- Rb3Ag2MnCl9 (space group P-3m1): r2SCAN+U+rVV10 minimum manganese–chlorine bond distance d_min 2.44 Å, minimum silver–chlorine bond distance d_min 2.53 Å, minimum rubidium–chlorine bond distance d_min 3.53 Å
- AgF2 (space group Pbcn): r2SCAN+rVV10 formation energy per atom -1.3 eV per atom [measured: AgF2 (Pbca): formation enthalpy -354 kJ/mol (298.15 K)]
- ZrTiSe4 (space group P2/m), +3% biaxial strain in the (100) plane, other dimensions held: rVV10 lowest Γ-point phonon frequency excluding acoustic modes (imaginary reported as negative) -85.76 cm-1
- zinc blende GeSi, point defect In_{Si}, Δμ at the growth limit of lowest defect ΔH_f: r2SCAN with HSE06 band edges defect formation energy at the valence band maximum (q = 0) 1.14 eV, defect formation energy at the valence band maximum (q = -1) 1.30 eV
- tetragonal Co2B (110) deposited on tetragonal BaAl2Te4 (100): r2SCAN+rVV10 minimum interfacial distance 2.43 Å, potential step due to the interface dipole 1.06 eV
- rhombohedral Ge6SiC (space group R3m), uniaxial strain ε = +1% along [0001]: HISS near-Fermi-level density of states (DOS, window half-width ≈ 0.2 eV) 0.039 states/eV per atom, ΔE vs. the undeformed cell 1.350 meV/atom, tension-positive uniaxial stress 2.194 GPa
- rhombohedral Pu3NpK3Te8 (space group R-3m): r2SCAN+rVV10 effective mass of electrons 4.50 m_e
- tetragonal lithium indium oxide (space group I4_1/amd): DFT (r2SCAN) average Bader charge of Li 0.91 e, average Bader charge of In 1.93 e, average Bader charge of O -1.42 e
- YTiO3 (space group Cc), at 600 K: r2SCAN+U lattice thermal conductivity κ_L 2.9 W/(m K), isotopically pure lattice thermal conductivity 2.9 W/(m K), lattice thermal conductivity at a grain size of 100 nm 2.4 W/(m K), lattice thermal diffusivity 0.95 mm²/s, constant-volume heat capacity 3.04 MJ/(m³ K), heat-capacity-weighted anharmonic linewidth-to-frequency ratio in percent 4.7
- alpha-NbO2 (space group I41/a): DFT (r2SCAN) pressure dependence ∂ν_i/∂P of the highest-frequency vibration 4.2 cm-1/GPa, mode Grüneisen parameter γ of the highest optical phonon 1.28, smallest Gruneisen parameter of phonon modes at 50 cm-1 and above -7.3, bulk modulus 237 GPa [measured: bulk modulus 234.19 GPa (tetragonal, 296 K, isothermal, Hill average from single-crystal constants, ultrasonic pulse)]
- orthorhombic Y2B3C2 (space group Cmmm): DFT (r2SCAN) energy below which phonons contribute half of the electrical resistivity at 77 K 20 meV
- orthorhombic Rh3NbTa2 (space group Pmma): DFT (r2SCAN) CIE L* 81, CIELAB a* (+ red, − green) 1, b* 1, chroma C* 2